- In3CoLa3Ge2 in P-62m: DFT (r2SCAN) cell volume 219.7 Å³, number of atoms in the cell 9
- Sr2IrCuC in P4/mmm: DFT (r2SCAN) cell volume 114.2 Å³, number of formula units Z 1
- MgCd6S3Se4 in R3m: PET-OMAD-S (machine-learned potential) cell volume (hexagonal axes, Z = 3) 878.1 Å³, volume per atom 20.91 Å³
- Ga3AlLi4C4 in P-43m: PET-OMAD-S (machine-learned potential) cell volume (12 atoms) 119.7 Å³
- Cd2Ag2Ba in I4/mmm: DFT-PBE cell volume (Z = 2) 277.6 Å³
- Al2Ge4O11 in P-1: r²SCAN+D3(BJ) cell volume (17 atoms) 228.5 Å³
- SrBa7Ge4As8 in P1: PET-OMAD-S (machine-learned potential) cell volume 603.1 Å³, number of formula units Z 1
- LaSc5Ag4 in P4/mmm: DFT (r2SCAN) cell volume 221.3 Å³, number of atoms in the cell 10, volume per atom 22.13 Å³
- B4P3Sb in P3m1: PET-OMat-S (machine-learned potential) cell volume (8 atoms) 106.8 Å³
- Al2Co3Hf in P4/mmm: SevenNet-0 (machine-learned potential) cell volume (6 atoms) 77.96 Å³
- Co2Al in Fd-3m: PET-OMat-S (machine-learned potential) cell volume 292.2 Å³, number of atoms in the cell 24, volume per atom 12.18 Å³
- Ag3CuBr4 in Pm-3m: PET-OMAD-S (machine-learned potential) cell volume (8 atoms) 174.9 Å³, volume per atom 21.86 Å³
- La2SiO4 in Cmcm: DFT (r2SCAN) cell volume 457.5 Å³, number of formula units Z 4
- SrCsBr2Cl in Pm: LAK cell volume (Z = 1) 202.3 Å³
- Sc2Ge in P63/mmc: r²SCAN-L cell volume 117.0 Å³, number of atoms in the cell 6
- Sr2Cu3O5 in Immm: DFT-PBEsol cell volume (20 atoms) 244.9 Å³, volume per atom 12.25 Å³
- wurtzite GaN in P63mc: r²SCAN+D3 cell volume 45.08 Å³, number of formula units Z 2
- ZrAlN2 in R-3m: DFT-PBEsol cell volume (hexagonal axes, Z = 3) 121.7 Å³, volume per atom 10.14 Å³
- Zr3HfP4 in P3m1: DFT-PBEsol cell volume 287.6 Å³, number of formula units Z 2
- TiAuCsSe3 in C2/m: r²SCAN+rVV10 cell volume 746.9 Å³, number of formula units Z 4, volume per atom 31.12 Å³
- GaZnNi2Y4 in R-3m: PET-OMat-S (machine-learned potential) cell volume (hexagonal axes, Z = 3) 505.8 Å³
- Cs2SiS4 in C2/m: DFT-PBEsol cell volume (Z = 4) 862.1 Å³
- RhCaN in P4/mmm: DFT (r2SCAN) cell volume (3 atoms) 48.27 Å³, volume per atom 16.09 Å³
- Mo2NbZrSi2 in Pmn21: HISS cell volume 189.8 Å³, number of atoms in the cell 12